Simulation summary

Compound & Symmetry & Method & Remark & Result \\
\hline
CrTiO$_4$ & Cc, #9 & r2SCAN+U & - & mass density 4.61 g/cm³; ΔE vs. competing phases 61 meV per atom \\
Mg3Cd5SbN & P4mm & r2SCAN & - & mass density 6.68 g/cm³; ΔE vs. competing phases 37 meV per atom; cohesive energy 2.12 eV per atom; N(E$_F$) 0.19 per eV per atom \\
Cu$_2$CrGeSe$_4$ & Pmn2$_1$, #31 & r2SCAN & - & mass density 5.312 g/cm³; nearest-neighbor distance averaged over all atoms 2.409 Å; unit cell dimension a 8.081 Å; b-axis lattice constant 6.634 Å; lattice parameter c 6.619 Å; mean Cr-site bond distance (CN = 4) 2.527 Å \\
AlGeBi & P2/m, #10 & r2SCAN+rVV10 & - & mass density 6.53 g/cm³; ΔE vs. competing phases 58 meV per atom; cohesive energy 3.39 eV per atom; N(E$_F$) 0.08 per eV per atom \\
Ti$_2$TcCo & Fm-3m, #225 & r2SCAN & - & mass density 7.54 g/cm³; ΔE vs. competing phases -38 meV per atom; cohesive energy 5.60 eV per atom; N(E$_F$) 0.32 per eV per atom \\
SrCuScTe$_3$ & Cmcm, #63 & r2SCAN+rVV10 & - & mass density 5.83 g/cm³; ΔE vs. competing phases -7 meV per atom; cohesive energy 4.27 eV per atom \\
amorphous 80.2HfO$_2$·10.8Al$_2$O$_3$·9La$_2$O$_3$ & - & r2SCAN+rVV10 & a learned potential made the glass & ρ 8.004 g/cm³; Young modulus 132.894 GPa; average coordination number of the cations 6.171; mean nearest-neighbour bond distance 2.140 Å; ΔE$_f$ -3.668 eV per atom \\
V$_4$Ni$_{12}$Cu$_3$Zn & P4mm, #99 & r2SCAN & - & mass density 8.74 g/cm³; ΔE vs. competing phases 14 meV per atom; cohesive energy 4.56 eV per atom; N(E$_F$) 0.54 per eV per atom \\
a-Ge$_{30}$Si$_{30}$Se$_{40}$ & - & r2SCAN+rVV10 & a learned potential made the glass & ρ 3.977 g/cm³; Young modulus 39.873 GPa; CN_avg 3.193; mean nearest-neighbour bond distance 2.393 Å; ΔE$_f$ -0.101 eV per atom \\
PtSn$_3$O$_5$ & P2/m, #10 & r2SCAN+rVV10 & - & mass density 8.93 g/cm³; ΔE vs. competing phases 55 meV per atom; cohesive energy 5.07 eV per atom; N(E$_F$) 0.09 per eV per atom \\
Cs$_6$Fe$_9$O$_{16}$ & R32, #155 & r2SCAN+U & - & mass density 4.63 g/cm³; ΔE vs. competing phases 17 meV per atom \\
Mg6NiFeO8 & Pmmm & r2SCAN+U & - & mass density 4.29 g/cm³ \\